Calculated properties

Compound  Symmetry  Method  Result
TiNbGe4  F222, no. 22  r2SCAN meta-GGA  unit cell volume 386.2 Å³; number of atoms in the cell 24
Ca3Zn2Ga4  C2/m, no. 12  r2SCAN meta-GGA  cell volume V 386.3 Å³; number of atoms in the cell 18; volume per atom 21.46 Å³
Y3TiO6  R3, no. 146  SevenNet-l3i5 (machine-learned potential)  unit cell volume (hexagonal axes) 414.5 Å³; number of formula units Z 3
MgHgIn2  I4/mmm, no. 139  r2SCAN meta-GGA  conventional cell volume 187.9 Å³; number of formula units Z 2; volume per atom 23.49 Å³